{"compound": "C24H20AlCl4P", "space_group": "I-4, No. 82", "method": "r2SCAN+rVV10", "average QTAIM atomic volume of Al [Å3]": 4.5, "average QTAIM atomic volume of C [Å3]": 11.7, "average QTAIM atomic volume of P [Å3]": 6.2, "average QTAIM atomic volume of H [Å3]": 6.3, "average QTAIM atomic volume of Cl [Å3]": 34.8}
{"compound": "Cu6Pt3Pd", "space_group": "P2_1/m, No. 11", "method": "DFT-r2SCAN", "average QTAIM atomic volume of Pd [Å3]": 15.7, "average QTAIM atomic volume of Pt [Å3]": 17.0, "average QTAIM atomic volume of Cu [Å3]": 10.7}
{"compound": "ZnP3", "space_group": "Pmmn", "method": "DFT-r2SCAN", "average QTAIM atomic volume of Zn [Å3]": 14.3, "average QTAIM atomic volume of P [Å3]": 20.0}
{"compound": "Ce3KS6", "space_group": "P2_1/m, No. 11", "method": "r2SCAN+rVV10", "average QTAIM atomic volume of K [Å3]": 21.7, "average QTAIM atomic volume of Ce [Å3]": 18.9, "average QTAIM atomic volume of S [Å3]": 30.3}